We ran r²SCAN on PbRu$_{2}$SnO$_{6}$ in P4/mmm and found that its cell volume V is 123.2 Å³ and its number of atoms in the cell is 10. We ran r2SCAN+D3(BJ)-ATM on GaS in Cm and found that its cell volume (8 atoms) is 173.5 Å³. We ran r²SCAN on Y$_{2}$ScCu$_{3}$ in P4/mmm and found that its volume of the unit cell (6 atoms) is 116.6 Å³. When B$_{4}$PN$_{3}$ in P$\bar{4}$3m is calculated with PET-MAD-S 1.6 (machine-learned potential), the cell volume is 59.44 Å³ and the number of formula units Z is 1. When YFeCo4 in F-43m is calculated with revTPSS, the unit cell volume (24 atoms) is 313.9 Å³. When NpOSe in P4/nmm is calculated with r²SCAN, the unit cell volume is 106.3 Å³ and the number of atoms in the cell is 6. We ran PBEsol on NaScSe$_{2}$ in P3m1 and found that its cell volume V (Z = 1) is 99.68 Å³. We ran r2SCAN+rVV10 on NbIBr$_{3}$ in Immm and found that its conventional cell volume (20 atoms) is 619.6 Å³. When RuAl2 in Fddd is calculated with PBE, the unit cell volume is 337.1 Å³ and the number of atoms in the cell is 24. We ran r2SCAN+rVV10 on PbPdPaSe$_{3}$ in P2$_{1}$/m and found that its unit cell volume is 313.1 Å³ and its number of formula units Z is 2. We ran rVV10 on Mo4VSTe9 in Cm and found that its conventional cell volume is 777.8 Å³ and its number of formula units Z is 2. We ran r²SCAN on ThCoGa in P$\bar{6}$2m and found that its unit-cell volume is 166.8 Å³ and its number of atoms in the cell is 9. We ran r²SCAN on ZrSe$_{2}$ (zirconium diselenide) in I$\bar{4}$2d and found that its unit cell volume (Z = 4) is 409.0 Å³ and its volume per atom is 34.08 Å³. When Au in Fm-3m is calculated with PBEsol, the unit-cell volume is 68.30 Å³ and the number of atoms in the cell is 4. When W4Ni in I4/m is calculated with EAM (force field), the volume of the conventional unit cell (Z = 2) is 152.5 Å³. We ran PBEsol on SrZnGa$_{3}$ in Fmm2 and found that its unit cell volume is 400.8 Å³ and its number of atoms in the cell is 20. When InAlSb$_{2}$ in R3m is calculated with SCAN, the volume of the unit cell (hexagonal axes) is 382.9 Å³ and the number of atoms in the cell is 12. We ran PBE on rock salt lithium chloride in Fm$\bar{3}$m and found that its unit cell volume is 135.9 Å³ and its number of formula units Z is 4. We ran r²SCAN on SrPd$_{2}$AuGa$_{2}$ in Imma and found that its unit cell volume is 459.1 Å³ and its number of formula units Z is 4. We ran HISS+SOC on CdIn2SnAs4 in I-42m and found that its unit cell volume is 445.3 Å³ and its number of atoms in the cell is 16. When CdSnAs2 in R-3m is calculated with PET-OMat-S (machine-learned potential), the unit cell volume (hexagonal axes) is 281.6 Å³, the number of atoms in the cell is 12 and the volume per atom is 23.47 Å³. When In in Cmcm is calculated with SG4, the conventional cell volume (4 atoms) is 102.3 Å³ and the volume per atom is 25.56 Å³. When Sn$_{3}$Pb$_{3}$S$_{2}$Te$_{4}$ in Pm is calculated with r²SCAN, the volume of the conventional unit cell (12 atoms) is 378.5 Å³. We ran r²SCAN on Fe2SnS4 in P-42m and found that its unit cell volume is 155.4 Å³ and its number of atoms in the cell is 7. We ran PBEsol on MoPt$_{5}$ in P4/mmm and found that its cell volume (Z = 1) is 90.00 Å³. We ran r2SCAN+rVV10 on LiYSn in P6$_{3}$mc and found that its conventional cell volume (Z = 2) is 138.1 Å³. We ran r2SCANh on AgGaTe$_{2}$ (silver gallium telluride) in I$\bar{4}$2d and found that its unit-cell volume (Z = 4) is 489.0 Å³. We ran PBEsol on Ta$_{2}$VMo$_{3}$ in P4/mmm and found that its conventional cell volume (Z = 1) is 93.44 Å³. We ran PET-OMat-S (machine-learned potential) on WTeMoO$_{9}$ in P3m1 and found that its conventional cell volume is 168.0 Å³ and its number of formula units Z is 1. When WMoO6 in P4/mmm is calculated with PBE, the cell volume is 112.1 Å³ and the number of formula units Z is 1. We ran PET-OMAD-S (machine-learned potential) on Nb$_{2}$Ti$_{3}$W$_{3}$N$_{8}$ in P3m1 and found that its volume of the conventional unit cell is 160.1 Å³ and its number of atoms in the cell is 16. We ran PBEsol on CuInGeSe$_{4}$ in I$\bar{4}$ and found that its volume of the conventional unit cell is 347.6 Å³ and its number of atoms in the cell is 14.